Bi2 Ge1 Se2 Te2 (Imm2, #44) | PET-OMAD-S (machine-learned potential) | unit cell volume 423.1 Å³ | number of atoms in the cell 14
Br2 Mg3 Te2 (P-3m1, #164) | r2SCAN+rVV10 | unit cell volume 216.2 Å³ | number of atoms in the cell 7 | volume per atom 30.89 Å³